We ran rev-vdW-DF2 on GeBi2Te4 (R3m) and found that its volume of the conventional unit cell (hexagonal axes, 21 atoms) is 684.1 Å³ and its volume per atom is 32.58 Å³.
We ran PBEsol+D3 on tetragonal NaLiTeO$_4$ (I-4) (remark: doubtful: it relaxed to a cell whose proportions differ from the given one's by over 8%) and found that its volume of the conventional unit cell (14 atoms) is 221.7 Å³ and its volume per atom is 15.84 Å³.